Simulation summary

Ag2SrSe2 (I4/mmm) | SevenNet-0 (machine-learned potential) | unit-cell volume 239.5 Å³ | number of formula units Z 2 | volume per atom 23.95 Å³